First-principles data

r2SCAN gives Sc3Co2Sn4 (No. 12) a field gradient Vzz (Co) of -2.23 ×10²¹ V/m², a field gradient's asymmetry (Co) of 0.85, a quadrupole coupling size (Co) of 22.6 MHz and a highest NQR line (Co) of 4.47 MHz. r2SCAN gives Zr5C3As2 (No. 166) a field gradient Vzz (As) of -3.59 ×10²¹ V/m², a field gradient's asymmetry (As) of 0.00, a quadrupole coupling size (As) of 27.0 MHz and a highest NQR line (As) of 13.5 MHz.